Simulation summary

DFT (r2SCAN) gives the (01-15) surface of Li2RuNbO6 (space group R3) a surface energy of 1.21 J/m².
As measured, TiO2 (rutile, P42/mnm) has a mean surface energy of 2.2 J/m² (anhydrous surface). DFT (r2SCAN) gives the (100) surface of ramsdellite-type titanium dioxide (top layer O, then Ti) a surface energy of 0.65 J/m².
DFT (r2SCAN) predicts that the (001) surface of Y4Hf6Ga2N5 (space group C2/m) has a surface energy of 1.24 J/m².
DFT (r2SCAN) gives the (100) surface of rubidium tungstate (space group C2/m) (top layer Rb, then O) a surface energy of 0.23 J/m².
DFT (r2SCAN) gives the (100) surface of Hf3TiC4 (space group Pm-3m) a surface energy of 1.80 J/m².
DFT (r2SCAN) predicts that the (001) surface of ScRuGa2 (space group P2_1/m) has a surface energy of 1.20 J/m².
DFT (r2SCAN) predicts that the (201) surface of Cs2Sn2Se3 (space group P213) (remark: perhaps lowered by a distortion) has a surface energy of 0.12 J/m².
Measurements on CaF2 (fluorite, Fm-3m) find a surface energy of 0.45 J/m² (controlled cleavage). DFT (r2SCAN) predicts that the (010) surface of CaF2 (space group Pnma) has a surface energy of 0.74 J/m².
r²SCAN+rVV10 predicts that the (110) surface of Ag2ZnSiTe4 (space group I-4) has a surface energy of 0.56 J/m².
DFT (r2SCAN) predicts that the (130) surface of Tl2Mn3Te6 (space group C2/m) has a surface energy of 0.26 J/m².
DFT (r2SCAN) gives the (100) surface of SrCaF4 (space group P4/mmm) a surface energy of 0.58 J/m².
hybrid DFT (HSE06) gives the (110) surface of ZnAl (space group P4/mmm) (6.0-Å-thick slab) (remark: doubtful: it includes the strain energy of another functional's geometry) a surface energy of 0.99 J/m².
DFT (r2SCAN) gives the (101) surface of Bi17In6SbO36 (space group P1) a surface energy of 0.44 J/m².
r²SCAN+rVV10 predicts that the (0001) surface of Ba2RhCu (space group P63/mmc) has a surface energy of 0.31 J/m².
r²SCAN+rVV10 predicts that the (101) surface of KLiMgSiS4 (space group I-4) has a surface energy of 0.56 J/m².
DFT (r2SCAN) gives the (0001) surface of Hf3CN (space group R3m) a surface energy of 2.26 J/m².